Computed values

According to r2SCAN+rVV10 with HSE06 band edges, Cu2ZnSiTe4(110) (I-42m)/Si2CN4(100) (Aea2) has a valence band offset Ev(film) − Ev(substrate) of 2.24 eV and a conduction band offset Ec(film) − Ec(substrate) of -2.65 eV.
At the r2SCAN shifted to the HSE06 gap level, Sm4Ge3S12 (space group R3c, rhombohedral) (remark: 4f levels left out) shows a lowest photon energy with direct absorption coefficient α_dir ≥ 1 μm⁻¹ of 3.13 eV, a computed excess of the optical onset over the energy gap of 0.18 eV, a lowest photon energy with direct absorption coefficient α_dir ≥ 10 μm⁻¹ of 3.61 eV, an α at 589 nm (direct transitions only) of 0.00 per μm and a η_max of an ideal 0.5 μm thick solar cell (direct transitions only) of 3.3 %.
According to r2SCAN + SOC, electrons in AgAlSe2 (space group P42/m) has a Seebeck coefficient α for a doping density of 1e+18/cm³ at 300 K of -447 uV/K, a Seebeck coefficient α for a doping density of 1e+19/cm³ at 300 K of -252 uV/K, a Seebeck coefficient α for a doping density of 1e+20/cm³ at 300 K of -86 uV/K and a Seebeck coefficient α for a doping density of 1e+21/cm³ at 300 K of -51 uV/K.
At the r2SCAN+rVV10 level, Zr3Bi2Sb (space group Cmcm, orthorhombic) (remark: metallic, and in good metals electrons carry most of the heat) shows a bulk-to-shear modulus ratio of 1.64, a compressional wave velocity of 4.38 km s⁻¹, a transverse acoustic velocity of 2.54 km s⁻¹, an average speed of sound of 2.82 km s⁻¹, a Debye characteristic temperature of 289 K and a minimum lattice thermal conductivity of 0.62 W/(m·K).
According to r2SCAN, MnGa5 (space group I4/mcm, tetragonal) has a mass per unit volume of 6.62 g/cm^3.
At the r2SCAN+rVV10 with HSE06 band edges level, P63mc CdSe(11-20) on C2/c BiVO4(010) shows a valence band offset Ev(film) − Ev(substrate) of 1.38 eV.
At the r2SCAN+rVV10 level, La3RuI3 (space group P21/m, monoclinic) shows an ε2^inter(3 eV) of 7.8 and an ε2^inter(5 eV) of 5.8.
According to r2SCAN, ordered In0.5Ga0.5As (space group R-3m, rhombohedral) (+1.5% biaxial strain in the (11-20) plane) has a mean atomic volume of 21.2 Å3/atom.